DFT results

r2SCAN run on AlLa12Si5 [Immm, no. 71] finished: formation energy per atom = -0.5 eV/atom
PBEsol run on V4InGaC2 [P-6m2] (remark: without LO-TO splitting) finished: highest Γ-point phonon frequency = 712 cm-1
r2SCAN with hybrid band edges run on Sc0.8Zr0.2O0.97N0.42 deposited on 4H-SiC (remark: a learned potential made the glass) finished: valence band offset ΔE_v (positive if lower in Sc0.8Zr0.2O0.97N0.42) = 1.074 eV
r2SCAN+rVV10 with HSE06 band edges run on ZnS(110) (F-43m)/RuAs2(010) (Pnnm) heterostructure finished: valence band offset ΔE_v (positive if lower in RuAs2) = -0.602 eV, conduction band offset ΔE_c (positive if lower in RuAs2) = 1.80 eV
HSE06 run on Ge5Se4S [C2/m, no. 12] finished: theoretical E_g = 0.1 eV
r2SCAN+U run on NiHo2BaO5 [Immm, no. 71] (remark: 4f levels left out) finished: energy above the convex hull = 9 meV per atom, crystal density = 8.28 g/cm3, net moment of the non-4f electrons = 0.00 μB per formula unit
DD-RSH-CAM run on V2O11Se2 [C2/c, no. 15], C dopant on an O site, site 8f at 0.24 0.15 0.28 (remark: further charges may be stable) finished: (2+/4+) charge transition level above the VBM = 2.38 eV, (2+/4+) charge transition level below the CBM = 3.07 eV, (+/2+) charge transition level above the VBM = 2.59 eV, (+/2+) charge transition level below the CBM = 2.86 eV
SG4 run on CdK2GeS4 [C2, no. 5] (remark: doubtful: it includes the strain energy of another functional's geometry) finished: formation energy per atom = -0.8 eV/atom
r2SCAN+rVV10 with HSE06 band edges run on Hf2S(10-10) (P6_3/mmc) on top of BaMgF4(010) (Cmc2_1) (remark: this method failed a lab check: a barrier's change between two metals on one substrate) finished: Schottky barrier to the conduction band = 2.50 eV, Schottky barrier to the valence band = 6.96 eV
PBEsol run on Cd2MgSe3 [P3m1, no. 156] finished: formation energy per atom = -0.8 eV/atom
r2SCAN run on Sn2Mg6La [P4/mmm, no. 123] finished: reflectance at a wavelength of 450 nm = 68 %, reflectance at a wavelength of 550 nm = 68 %, reflectance at a wavelength of 633 nm = 69 %, reflectance at a wavelength of 650 nm = 69 %
r2SCAN run on NiCoLaAs2 [P4/nmm, no. 129] finished: reflectance at a wavelength of 450 nm = 43 %, reflectance at a wavelength of 550 nm = 46 %, reflectance at a wavelength of 633 nm = 43 %, reflectance at a wavelength of 650 nm = 43 %